According to r2SCAN, LiScTe2 (P-3m1) has a cell volume V (Z = 1) of 104.1 Å³.

According to PBE, PdCoSi2 (P4/mmm) has a cell volume V of 49.96 Å³, a number of formula units Z of 1 and a volume per atom of 12.49 Å³.

At the r2SCAN+rVV10 level, Al8CrIn3Sb12 (P1, no. 1) shows a unit cell volume of 729.8 Å³ and a number of atoms in the cell of 24.

According to MACE-MPA-0 (machine-learned potential), As2Hf6Mn (P-62m, no. 189) has a unit cell volume of 169.7 Å³ and a number of atoms in the cell of 9.

At the PET-OMat-S (machine-learned potential) level, CsI6V (F-43m, no. 216) shows a volume of the conventional unit cell of 1538 Å³ and a number of atoms in the cell of 32.

At the PBEsol level, AlAs4In3 (P3m1, no. 156) shows a unit-cell volume of 214.1 Å³ and a number of atoms in the cell of 8.

According to r2SCAN+U, O7SrV2Zn (P2_1/c, no. 14) has a volume of the unit cell of 586.1 Å³ and a number of formula units Z of 4.

At the PBE level, Ag2In2IClBr2 (P4mm) shows a cell volume of 298.6 Å³, a number of formula units Z of 1 and a volume per atom of 37.32 Å³.

According to r2SCAN, CaSr2Zn6 (P6/mmm, no. 191) has a volume of the unit cell (Z = 1) of 215.9 Å³.

According to r2SCAN+rVV10, HgSb2Te5Tl2 (P3m1, no. 156) has a volume of the unit cell of 337.3 Å³ and a number of atoms in the cell of 10.

At the r2SCAN level, cubic SrVO3 (Pm-3m) shows a unit cell volume (5 atoms) of 56.65 Å³ and a volume per atom of 11.33 Å³.

According to PET-OMat-S (machine-learned potential), GdFeO3-type BiNiO3 has a volume of the unit cell (Z = 4) of 239.0 Å³.

According to r2SCAN, Mg2ZrS4 (P4122) has a conventional cell volume (Z = 4) of 606.8 Å³.

At the GFN1-xTB (tight binding) level, Pb4SnSe5 (R-3m) shows a cell volume V (hexagonal axes) of 755.9 Å³ and a number of formula units Z of 3.

At the PBEsol level, Cd3Hg2S5 (Imm2) shows a cell volume (20 atoms) of 501.5 Å³.

According to PBEsol, Ba3CdMg3Pd3Zn2 (Cm, no. 8) has a volume of the conventional unit cell (Z = 2) of 625.9 Å³.

At the r2SCAN+rVV10 level, Cs2NaSb2Y (Ibam, no. 72) shows a unit-cell volume of 990.2 Å³ and a number of formula units Z of 4.

According to r2SCAN+rVV10, B2 RuZr has a cell volume of 34.32 Å³ and a number of formula units Z of 1.

At the HSE06+D3 level, BiSe2 (C2/m) shows a cell volume of 669.6 Å³, a number of atoms in the cell of 24 and a volume per atom of 27.90 Å³.

At the HSE06+D3 level, Ba2CuO6Te (C2/m, no. 12) shows a volume of the conventional unit cell of 547.6 Å³, a number of formula units Z of 4 and a volume per atom of 13.69 Å³.

According to PBEsol, MoW (Cmmm, no. 65) has a volume of the unit cell of 62.24 Å³, a number of formula units Z of 2 and a volume per atom of 15.56 Å³.

At the rVV10 level, TlHgFCl2 (P21/m) shows a cell volume of 252.5 Å³ and a number of atoms in the cell of 10.

According to HSE06+D3, (NH4)8MnO4(IO4)7 (P-4) has a unit cell volume (Z = 1) of 884.0 Å³.

At the PET-OMat-S (machine-learned potential) level, Ga2MnO8P (Cmmm, no. 65) shows a volume of the conventional unit cell of 231.2 Å³, a number of atoms in the cell of 24 and a volume per atom of 9.634 Å³.

According to PET-OMAD-S (machine-learned potential), PbSSeSn (P4/mmm, no. 123) has a unit cell volume (Z = 1) of 104.3 Å³ and a volume per atom of 26.08 Å³.

According to PBE, Cd2MgTe3 (P3m1, no. 156) has a cell volume V of 213.9 Å³, a number of formula units Z of 1 and a volume per atom of 35.64 Å³.

At the PET-OMat-S (machine-learned potential) level, GeSiTa2 (Cmmm, no. 65) shows a cell volume V of 131.8 Å³ and a number of formula units Z of 2.

According to HSE06, awaruite (FeNi3) has a unit cell volume (Z = 1) of 45.08 Å³ and a volume per atom of 11.27 Å³.

According to LDA, pyrite-type O2Pb has a unit-cell volume of 146.1 Å³, a number of formula units Z of 4 and a volume per atom of 12.17 Å³.

According to r2SCAN, CdGaTaO5 (C2/c) has a unit cell volume (Z = 4) of 404.5 Å³ and a volume per atom of 12.64 Å³.

According to r2SCAN, LaOsSi3 (I4mm, no. 107) has a unit-cell volume of 183.5 Å³ and a number of atoms in the cell of 10.

According to HSE06, Na8Tl7Ni8GeF48 (C2) has a volume of the unit cell of 2058 Å³, a number of atoms in the cell of 144 and a volume per atom of 14.29 Å³.